Sr2Pd6GaAs (R-3m)
functional: r²SCAN
D(EF): 0.11 per eV per atom

SrFe2Si2 (Fddd)
functional: r²SCAN
D(EF): 0.45 per eV per atom

Ti6MoNi5 (Immm)
functional: r²SCAN
D(EF): 1.11 per eV per atom

Au2ZnGa (P4/mmm)
functional: r²SCAN
D(EF): 0.26 per eV per atom

CoCu2Al8 (C2/m)
functional: r²SCAN
D(EF): 0.24 per eV per atom

SrMgAl (C2/m)
functional: r²SCAN
D(EF): 0.61 per eV per atom

Dy2Rh3Sn5 (Cmc21)
functional: r²SCAN
D(EF): 0.39 per eV per atom

Sr3PdIn3Sn2 (P-62m)
functional: r²SCAN
D(EF): 0.39 per eV per atom

Ba2CoRhGa6 (R-3m)
functional: r²SCAN
D(EF): 0.46 per eV per atom

Fe2WSi (P4/mmm)
functional: r²SCAN
D(EF): 0.25 per eV per atom

SrZn2In2 (I4/mmm)
functional: r²SCAN
D(EF): 0.34 per eV per atom

Ca2Pt3Sn (R-3m)
functional: r²SCAN
D(EF): 0.46 per eV per atom

TiGe (Cmcm)
functional: r²SCAN
D(EF): 0.45 per eV per atom

V2MoB2 (P4/mbm)
functional: r²SCAN
D(EF): 0.36 per eV per atom

Ga2Sn (I4/mmm)
functional: r²SCAN
D(EF): 0.39 per eV per atom

Hf5In2 (C2/m)
functional: r²SCAN
D(EF): 0.83 per eV per atom

TlEuS2 (R-3m)
functional: r2SCAN+rVV10
D(EF): 0.65 per eV per atom

infinite-layer barium cuprate
functional: r²SCAN
D(EF): 0.088 per eV per atom

ScHf2Ru4Al (R-3m)
functional: r²SCAN
D(EF): 0.47 per eV per atom

Nb2FeSi3 (P63/mmc)
functional: r²SCAN
D(EF): 0.34 per eV per atom

Hf6Sn2Si (P-62m)
functional: r²SCAN
D(EF): 0.33 per eV per atom

CoNi14Pd (Amm2)
functional: r²SCAN
D(EF): 1.16 per eV per atom

ErPtAs (P63/mmc)
functional: r²SCAN
D(EF): 0.21 per eV per atom

BaPtAs2 (P2/m)
functional: r2SCAN+rVV10
D(EF): 0.11 per eV per atom